Crystal & Symmetry & Method & Plasma frequency [eV] & Rms Fermi velocity [×10⁵ m/s] & Resistivity times mean free path [×10⁻¹⁶ Ω m²] & Lowest plasma frequency [eV] & Highest plasma frequency [eV] & Resistivity times mean free path along best axis [×10⁻¹⁶ Ω m²] \\
\hline
Sr-Pd-Pt-Au compound Sr8PdPtAu2 & P2/m & r²SCAN & 2.43 & 4.33 & 37.8 & 2.16 & 2.63 & 33.1 \\
Zn-In-Ga compound ZnIn2Ga6 & P2/m & r²SCAN & 8.00 & 11.5 & 9.50 & 7.66 & 8.31 & 9.00 \\
La-Ni-Pd-Cu compound La2NiPdCu & P21/m & r²SCAN & 3.01 & 3.36 & 19.4 & 2.59 & 3.51 & 15.1 \\
Hf-Cu-Ga compound Hf2Cu2Ga3 & C2/m & r²SCAN & 4.13 & 5.38 & 16.3 & 3.45 & 4.61 & 13.6 \\
Sc-Zr-Ir compound Sc2ZrIr2 & P-3m1 & r²SCAN & 4.35 & 5.27 & 14.1 & 4.31 & 4.41 & 13.7 \\
YMgZn & P-62m & r²SCAN & 3.42 & 3.76 & 17.1 & 2.50 & 4.76 & 9.45 \\
Mg-Rh-Sn compound MgRh2Sn4 & R-3m & r²SCAN & 5.25 & 7.51 & 13.9 & 3.03 & 6.07 & 10.6 \\
Ba-Ag-Sn compound Ba3Ag3Sn & C2/m & r²SCAN & 1.93 & 3.26 & 46.3 & 1.09 & 2.44 & 30.1 \\